Computed values

| formula | space group | system | functional | remark | result | lab value |
|---|---|---|---|---|---|---|
| rhombohedral tungsten disulfide | - | isolated sheet, 2 monolayers | rev-vdW-DF2 | - | cleavage energy 0.38 J/m2 | - |
| In6Te2Se7 | Cm | - | HSE06 hybrid DFT | - | calculated band gap 1.64 eV | - |
| PbI2 (lead iodide) | Fm-3m | - | HSE06 hybrid DFT | - | calculated least direct gap 2.75 eV | PbI2 (hexagonal, P-3m1): band gap 2.32 eV (298 K) |
| InBPSb | R3m | -1.5% biaxial strain in the (0001) plane | PBEsol on HSE06 bands + spin-orbit coupling | - | electron mobility at 300 K (mean over directions) 259.3 cm²/(V s); electron mobility at 300 K (in the strained plane, on average) 213.3 cm²/(V s); electron mobility at 300 K (normal to the strained plane) 351.3 cm²/(V s); hole mobility at 300 K (mean over directions) 903.1 cm²/(V s); hole mobility at 300 K (in the strained plane, on average) 1182 cm²/(V s); hole mobility at 300 K (normal to the strained plane) 345.3 cm²/(V s) | - |
| AlB2-type hafnium diboride | - | - | LAK | - | density of states within about 0.4 eV of the Fermi level 0.084 states/eV per atom | - |
| Cr2BrCl4F | P1 | - | r2SCAN+rVV10 | - | exfoliation energy 11.3 meV/Å²; exfoliation energy without the dispersion term 1.6 meV/Å² | - |
| Cs2O2 (cesium peroxide) | Immm | - | evGW0 | - | calculated band gap 4.09 eV | - |
| NbIrGe | Pnma | - | DFT (PBE) | - | magnetic moment 0.00 μB/atom | - |
| LaReC2 | Cmcm | - | r2SCAN meta-GGA | - | formation energy -0.24 eV/atom | - |
| SiOS | P2_12_12_1 | - | r2SCAN meta-GGA | - | density 2.37 g/cm³; energy above competing phases 89 meV/atom; cohesive energy 5.29 eV/atom | - |
| AgSn2As2 | R-3m | - | r2SCAN meta-GGA | - | density 6.69 g/cm³; cohesive energy 2.99 eV/atom; states at Fermi level 0.21 per eV per atom | - |
| Nb6C7 | P-3m1 | - | r2SCAN+rVV10 | - | formation energy -0.45 eV/atom | - |
| alpha-platinum dioxide | P-3m1 | - | r2SCAN meta-GGA | - | density 10.46 g/cm³; energy above competing phases 54 meV/atom; cohesive energy 4.36 eV/atom | density 10.2 g/cm³ |
| K2Ti2As2O | C2/m | - | a learned potential, on a structure that the potential relaxed and DFT didn't | - | volume by a learned potential, on a structure that it relaxed and DFT didn't 24.57 Å³ per atom; formation energy by a learned potential, on a structure that it relaxed and DFT didn't -1.175 eV per atom; energy above rivals by a learned potential, on a structure that it relaxed and DFT didn't 161 meV per atom | - |
| hcp cadmium | - | at 3 GPa | DFT (PBEsol) | - | lowest optical phonon at the zone centre (negative if imaginary) 43.16 cm⁻¹ | - |
| Ge2SiO6 | P-31m | - | r2SCAN meta-GGA | - | density 5.81 g/cm³; energy above competing phases 248 meV/atom; cohesive energy 5.25 eV/atom | - |
| AgMnVO4 | Pc | - | r2SCAN meta-GGA | - | shear modulus 10.4 GPa; Young's modulus 29 GPa | - |
| KFePdF6 | F-43m | - | r2SCAN linear response, Monte Carlo | - | Curie temperature by linear response 566 K | - |
| ZrZnGa2 | P4_2/mmc | - | r2SCAN meta-GGA | - | density 7.45 g/cm³; cohesive energy 3.74 eV/atom; states at Fermi level 0.234 per eV per atom | - |
| HfNbSi | P3m1 | - | r2SCAN meta-GGA | - | elastic constant C13 100.1 GPa; elastic constant C33 242.3 GPa; elastic constant C44 64.16 GPa; Poisson's ratio (Hill average) 0.334; longitudinal speed of sound in a polycrystal 4.734 km/s; transverse speed of sound in a polycrystal 2.363 km/s | - |
| BaPd2P2 | P4/mmm | - | r2SCAN, from the optical spectrum | - | plasma energy of the free electrons 4.47 eV | - |
| CeSbH(10-10) slab | P6_3/mmc | - | r2SCAN+rVV10 | - | surface ionization energy 4.16 eV | - |
| Nb3W3Al2 | R32 | - | DFT (PBEsol) | - | density 11.44 g/cm³; mean distance to the nearest neighbour 2.593 Å; lattice constant a 7.145 Å; lattice constant c 8.710 Å; mean distance from the Nb site to its 14 nearest neighbours 2.935 Å | - |
| MgTi4N5 | Immm | - | r2SCAN, for the best-conducting or the mean polarisation | above a zero of ε1 at 2.04 eV that is too damped to count | energy of the lowest plasmon for the best-conducting or the mean polarisation 11.74 eV | - |